DFT results

Calculations on trigonal Sr3Nb2MoO9 in P-3m1, no. 164 with r2SCAN+U yield a calculated energy gap E_g in the insulating spin channel of 1.67 eV.

Calculations on trigonal LaCoRuO6 in P312, no. 149 with r2SCAN+U yield a calculated energy gap E_g in the insulating spin channel of 1.14 eV.

Calculations on monoclinic Yb2PdWO6 in C2/m, no. 12 with r2SCAN+U yield a calculated energy gap E_g in the insulating spin channel of 1.18 eV.

Calculations on rhombohedral CuMgIn4S8 in R3m, no. 160 with r2SCAN yield a calculated energy gap E_g in the insulating spin channel of 1.34 eV.

With r2SCAN, we obtain for monoclinic Sr2HoIrO6 in C2/m, no. 12 (remark: 4f levels left out) a calculated energy gap E_g in the insulating spin channel of 3.42 eV.

With r2SCAN+rVV10, we obtain for hexagonal Pu3Br3F5 in P-62m, no. 189 a calculated energy gap E_g in the insulating spin channel of 4.73 eV.

With r2SCAN, we obtain for monoclinic NaMn5Se8 in Cm, no. 8 a calculated energy gap E_g in the insulating spin channel of 1.20 eV.

Calculations on Rb4IO6 in R-3c with r2SCAN yield a calculated energy gap E_g in the insulating spin channel of 3.16 eV.